First-principles data

Within PBE, ZnSeO3 in Pnma is found to have a density of 5.30 g/cm^3, an energy above the convex hull of competing phases of 65 meV atom⁻¹ and an atomisation energy per atom of 3.63 eV per atom. As measured, ZnSeO3 (orthorhombic) has a density of 4.75 g/cm³ (calculated from X-ray cell).